Simulation summary

DFT (r2SCAN) predicts that Sn₂Zr₃ScC₂ in #156 has a reflectance at 450 nm of 49 %, a reflectance at 550 nm of 52 %, a reflectance at 633 nm of 50 % and a reflectance at 650 nm of 50 %.